Simulation summary

cubic WFe$_4$Ni [#216]
functional: r2SCAN
ΔE$_{hull}$: 248 meV/atom
cohesive energy: 5.01 eV per atom
electronic DOS g(E$_F$): 0.87 per eV per atom
Sommerfeld constant without mass enhancement: 12.30 mJ/(mol K²)
density ρ: 10.8 g/cm^3
formation energy with SOC: 0.205 eV per atom

cubic Cu$_7$Si [#225]
functional: r2SCAN
heat capacity at 50 K and constant volume: 45.6 J/(mol K)
heat capacity at 100 K and constant volume: 120.0 J/(mol K)
heat capacity at 200 K and constant volume: 172.8 J/(mol K)
heat capacity at 298 K and constant volume: 186.4 J/(mol K)
heat capacity at 600 K and constant volume: 196.0 J/(mol K)
heat capacity at 1000 K and constant volume: 198.4 J/(mol K)

tetragonal LaAg$_2$Au$_2$ [#139]
functional: r2SCAN
ΔE$_{hull}$: 47 meV/atom
cohesive energy: 3.79 eV per atom
electronic DOS g(E$_F$): 0.39 per eV per atom
Sommerfeld constant without mass enhancement: 4.60 mJ/(mol K²)
density ρ: 11.23 g/cm^3
formation energy with SOC: -0.493 eV per atom

orthorhombic Si$_2$Se [#63]
functional: r2SCAN+rVV10
heat capacity at 50 K and constant volume: 16.2 J/(mol K)
heat capacity at 100 K and constant volume: 32.1 J/(mol K)
heat capacity at 200 K and constant volume: 53.1 J/(mol K)
heat capacity at 298 K and constant volume: 62.7 J/(mol K)
heat capacity at 600 K and constant volume: 71.4 J/(mol K)
heat capacity at 1000 K and constant volume: 73.5 J/(mol K)

tetragonal CaFe$_2$SiP [#107]
functional: PBEsol+DMFT
Sommerfeld coefficient γ: 13.740 mJ/(mol K²)

ScTi3N4 [Cmmm]
functional: r2SCAN, quasi-harmonic to first order, at constant pressure, with the electrons' part, if any
heat capacity at constant pressure at 300 K (r2SCAN): 152.0 J/(mol K)

orthorhombic RuRh$_2$Pt$_2$ [#71]
functional: r2SCAN
ΔE$_{hull}$: 27 meV/atom
cohesive energy: 5.72 eV per atom
electronic DOS g(E$_F$): 1.23 per eV per atom
Sommerfeld constant without mass enhancement: 14.50 mJ/(mol K²)
density ρ: 16.19 g/cm^3
formation energy with SOC: -0.013 eV per atom

Cu$_3$Sn co-doped with Fe (6 of 30 Cu sites) and Bi (2 of 10 Sn sites)
functional: r2SCAN
remark: it fails the test of stability
volume change vs. the unreacted elements: -9.52 %
ΔH$_f$: 0.0597 eV/atom
energy relative to the lowest-energy decomposition products: 0.081 eV/atom

tetragonal Pd$_{15}$Bi$_4$Sb [#123]
functional: r2SCAN
ΔE$_{hull}$: 40 meV/atom
cohesive energy: 3.90 eV per atom
electronic DOS g(E$_F$): 0.92 per eV per atom
Sommerfeld constant without mass enhancement: 43.2 mJ/(mol K²)
density ρ: 12.42 g/cm^3
formation energy with SOC: -0.193 eV per atom

tetragonal ScRhBi$_2$ [#129]
functional: r2SCAN
ΔE$_{hull}$: 136 meV/atom
cohesive energy: 3.97 eV per atom
electronic DOS g(E$_F$): 0.52 per eV per atom
Sommerfeld constant without mass enhancement: 4.88 mJ/(mol K²)
density ρ: 10.19 g/cm^3
formation energy with SOC: -0.418 eV per atom

Co2Pt9Zn [P4/mmm]
functional: r2SCAN
ΔE$_{hull}$: 0.0 meV/atom
cohesive energy: 5.38 eV per atom
electronic DOS g(E$_F$): 0.79 per eV per atom
Sommerfeld constant without mass enhancement: 22.3 mJ/(mol K²)
density ρ: 18.41 g/cm^3
formation energy with SOC: -0.195 eV per atom

Y5CSe4 [I4/m]
functional: r2SCAN
ΔE$_{hull}$: 29 meV/atom
cohesive energy: 5.61 eV per atom
electronic DOS g(E$_F$): 0.43 per eV per atom
Sommerfeld constant without mass enhancement: 10.2 mJ/(mol K²)
density ρ: 5.67 g/cm^3

monoclinic LaNiAl [#12]
functional: PBEsol+DMFT
Sommerfeld coefficient γ: 3.405 mJ/(mol K²)
experiment: LaNiAl (phase not stated): Sommerfeld coefficient = 1.899 mJ/(mol K²) (heat capacity)

NaScGe2O6 pyroxene
functional: r2SCAN
heat capacity at 50 K and constant volume: 27 J/(mol K)
heat capacity at 100 K and constant volume: 79 J/(mol K)
heat capacity at 200 K and constant volume: 148 J/(mol K)
heat capacity at 298 K and constant volume: 185 J/(mol K)
heat capacity at 600 K and constant volume: 227 J/(mol K)
heat capacity at 1000 K and constant volume: 241 J/(mol K)

orthorhombic Sr$_2$Rh$_5$Cu$_5$ [#47]
functional: r2SCAN
ΔE$_{hull}$: 18 meV/atom
cohesive energy: 4.32 eV per atom
electronic DOS g(E$_F$): 0.59 per eV per atom
Sommerfeld constant without mass enhancement: 16.8 mJ/(mol K²)
density ρ: 8.49 g/cm^3

baddeleyite (zirconium dioxide) (ZrO2)
functional: r2SCAN
minimum optical phonon frequency ω$_{min}$ at the Γ point (imaginary modes negative): 103.0 1/cm
orientation-averaged linear thermal expansion coefficient α$_L$(300 K): 5.696 10⁻⁶/K
Gruneisen gamma at 300 K: 1.147
constant-pressure heat capacity (Cp) at 300 K: 56.61 J/(mol K)
S(298.15 K): 49.62 J/(mol K)
experiment: linear thermal expansion coefficient = 7.7 10⁻⁶/K (monoclinic, ceramic, mean up to the upper temperature), heat capacity = 56.1 J/(mol K) (baddeleyite, 298 K), standard entropy = 12.12 cal/(mol K) (baddeleyite, 298.15 K)

tetragonal Y$_5$AuGa$_2$ [#140]
functional: r2SCAN
ΔE$_{hull}$: 36 meV/atom
cohesive energy: 4.35 eV per atom
electronic DOS g(E$_F$): 0.68 per eV per atom
Sommerfeld constant without mass enhancement: 12.80 mJ/(mol K²)
density ρ: 6.29 g/cm^3
formation energy with SOC: -0.651 eV per atom

orthorhombic Sc$_8$Ru$_2$Sn [#44]
functional: r2SCAN
ΔE$_{hull}$: 64 meV/atom
cohesive energy: 4.77 eV per atom
electronic DOS g(E$_F$): 0.53 per eV per atom
Sommerfeld constant without mass enhancement: 13.9 mJ/(mol K²)
density ρ: 4.81 g/cm^3
formation energy with SOC: -0.401 eV per atom

trigonal Mg$_2$HfRh$_3$ [#164]
functional: r2SCAN
ΔE$_{hull}$: 0.0 meV/atom
cohesive energy: 5.15 eV per atom
electronic DOS g(E$_F$): 0.25 per eV per atom
Sommerfeld constant without mass enhancement: 3.54 mJ/(mol K²)
density ρ: 9.58 g/cm^3
formation energy with SOC: -0.803 eV per atom

hexagonal Ag$_3$Al [#187]
functional: r2SCAN
S(298.15 K): 155.52 J/(mol K)

rhombohedral Ce$_5$Ru$_3$Al$_2$ [#146]
functional: r2SCAN
ΔE$_{hull}$: 28 meV/atom
cohesive energy: 5.09 eV per atom
electronic DOS g(E$_F$): 1.15 per eV per atom
Sommerfeld constant without mass enhancement: 27.2 mJ/(mol K²)
density ρ: 7.64 g/cm^3

tetragonal V$_8$O [#136]
functional: PBEsol+DMFT
Sommerfeld coefficient γ: 21.915 mJ/(mol K²)

Zr3NiIr2In2Al [Amm2]
functional: r2SCAN
ΔE$_{hull}$: 0.0 meV/atom
cohesive energy: 5.71 eV per atom
electronic DOS g(E$_F$): 0.41 per eV per atom
Sommerfeld constant without mass enhancement: 8.82 mJ/(mol K²)
density ρ: 10.01 g/cm^3
formation energy with SOC: -0.784 eV per atom

monoclinic potassium fluorozirconate (K2ZrF6) [#15]
functional: r2SCAN
heat capacity at 50 K and constant volume: 44.1 J/(mol K)
heat capacity at 100 K and constant volume: 102.6 J/(mol K)
heat capacity at 200 K and constant volume: 168.3 J/(mol K)
heat capacity at 298 K and constant volume: 194.4 J/(mol K)
heat capacity at 600 K and constant volume: 216.0 J/(mol K)
heat capacity at 1000 K and constant volume: 221.4 J/(mol K)